Calculated properties

crystal; space group; functional; result
HgInPSe; R3m, rhombohedral; DFT-r2SCAN; unit cell volume (hexagonal axes, Z = 3) 328.6 Å³
Nb3As; Pm-3n, cubic; revTPSS; unit cell volume (8 atoms) 132.3 Å³
Cu2CdSnO4; C2/m, monoclinic; PBE+D3(BJ); "unit cell volume 231.3 Å³; number of formula units Z 2; volume per atom 14.45 Å³"
CuCd2InSe4; Cm, monoclinic; DFT-PBEsol; unit cell volume (16 atoms) 416.2 Å³